Computed values

compound  symmetry  case  method  remark  result
hexagonal Be3SrO4  No. 190  strontium vacancy  r2SCAN with HSE06 band edges  further charges may be stable  unpaired electrons (charge -1) 1; unpaired electrons (charge -2) 0.00
CuAuSe4  P21/m  N on Se's site, site 2e at 0.57 0.25 0.63  r2SCAN with HSE06 band edges  -  unpaired electrons (charge 0) 1; unpaired electrons (charge -1) 0.00
Ba2MgB6O12  R-3  N on O's site, site 18f at 0.05 0.22 0.41  r2SCAN with HSE06 band edges  -  unpaired electrons (charge +1) 0.00; unpaired electrons (charge 0) 1; unpaired electrons (charge -1) 0.00
chalcopyrite cadmium silicon arsenide  -  arsenic vacancy  r2SCAN with HSE06 band edges  -  unpaired electrons (charge +1) 0.00; unpaired electrons (charge 0) 1; unpaired electrons (charge -1) 0.00
monoclinic aluminum vanadate  No. 12  vanadium on the aluminum site  r2SCAN with HSE06 band edges  -  unpaired electrons (charge +2) 0.00; unpaired electrons (charge +1) 1; unpaired electrons (charge 0) 2; unpaired electrons (charge -1) 3
ilmenite-type MgGeO3  R-3  Cl on O's site  r2SCAN with HSE06 band edges  further charges may be stable  unpaired electrons (charge +1) 0.00; unpaired electrons (charge 0) 1
tetragonal Ag2LiPS4  No. 121  arsenic on the sulfur site  r2SCAN with HSE06 band edges  -  unpaired electrons (charge 0) 1; unpaired electrons (charge -1) 0.00
trigonal CaAs2O6  No. 162  silicon on the arsenic site  r2SCAN with HSE06 band edges  further charges may be stable  unpaired electrons (charge 0) 1; unpaired electrons (charge -1) 0.00
triclinic CaSi2O5  No. 2  calcium vacancy, Wyckoff position 2i (0.32, 0.96, 0.32)  r2SCAN with HSE06 band edges  -  unpaired electrons (charge +2) 2; unpaired electrons (charge 0) 0.00; unpaired electrons (charge -1) 1; unpaired electrons (charge -2) 0.00
TlAlGeS3  P21/m  Ce on Ge's site  r2SCAN with HSE06 band edges  further charges may be stable  unpaired electrons (charge +1) 1; unpaired electrons (charge 0) 2
triclinic ordered Hf0.75Zr0.25O2  No. 1  niobium on the zirconium site  r2SCAN with HSE06 band edges  -  unpaired electrons (charge +1) 0.00; unpaired electrons (charge 0) 1; unpaired electrons (charge -1) 2
monoclinic aluminum niobate  -  aluminum vacancy  r2SCAN with HSE06 band edges  further charges may be stable  unpaired electrons (charge +2) 1; unpaired electrons (charge +1) 0.00; unpaired electrons (charge -1) 0.00; unpaired electrons (charge -2) 1; unpaired electrons (charge -3) 0.00